Computed values

Crystal  Symmetry  Case  Theory  Remark  Result
UNa7Se6  R3  -  r2SCAN+rVV10  -  closest U–Se contact distance 2.77 Å; closest Na–Se contact distance 2.80 Å
CrB-type NiZr  -  -  DFT (r2SCAN)  -  Ni quadrupolar coupling constant C_Q (absolute value) 19.2 MHz; highest zero-field quadrupole resonance frequency of the Ni nuclei 10.2 MHz
CoSc2  I4/mcm  -  DFT (r2SCAN)  -  calculated band-gap energy 0.0 eV
ThGaNaCl6  P4_2nm  -  r2SCAN+rVV10  -  atomic volume 30 A^3/atom
Al2GeSe  I-42d  vanadium at the Al position  r2SCAN with HSE06 band edges  -  number of unpaired spins in charge state +1 1; number of unpaired spins in charge state 0 2; number of unpaired spins in charge state -1 3
Al4IrLaSi2  P4/mmm  -  DFT (r2SCAN)  -  atomic volume 18 A^3/atom
BaRh2Sn2  Fddd  -  DFT (r2SCAN)  -  spectral width of the hyperbolic regime 0.00 eV; absorptive part ε_2 of the interband dielectric function averaged from 800 to 2500 nm 25
GaZnSr4  P4/mmm  -  r2SCAN+rVV10  -  net spin moment 0.1 μB/atom
Al5Ag3  C2/m  -  DFT (r2SCAN)  -  R at λ = 450 nm 76 %; R at λ = 550 nm 75 %; R at λ = 633 nm 78 %; R at λ = 650 nm 79 %
AlSc2YN4  Cmmm  -  DFT-PBEsol  -  ΔH_f -1.8 eV atom⁻¹
SnMn2Se4  Pnma  -  r2SCAN+rVV10  without LO-TO splitting  highest phonon wavenumber at q = 0 (without LO–TO splitting) 261 1/cm
Ga3BaGe  I4mm  -  DFT (r2SCAN)  -  avg. Bader vol. (Ba) 26.1 Å³; avg. Bader vol. (Ga) 20.8 Å³; avg. Bader vol. (Ge) 24.8 Å³
YSiF7  P2_1  -  r2SCAN + SOC  -  valence-band spin-splitting energy 3 meV; conduction-band spin splitting 0.00 meV
InNaO2  R-3m  temperature: 600 K  DFT (r2SCAN)  -  intragrain lattice thermal conductivity along a for a grain size of 100 nm 5.2 W m-1 K-1; grain-interior phonon thermal conductivity parallel to b at 100 nm grain size 5.2 W m-1 K-1; κ_L ∥ c (within one 100 nm grain) 1.9 W m-1 K-1
Ga2Mg2Te2S3  P-3m1  -  r2SCAN+rVV10 shifted to the HSE06 gap  -  long-wavelength index of refraction 2.54; high-frequency relative permittivity 6.45; RI at 589 nm 2.73; optical birefringence (λ → ∞) 0.044; birefringence at 589 nm 0.086; optical absorption edge at 1 μm⁻¹ (direct transitions only) 2.87 eV
AuBa2O2Cl  R-3m  neutral Au vacancy (VAu), 42-atom supercell, referenced to the pure elements  DFT (r2SCAN)  -  ΔE_f 2.2 eV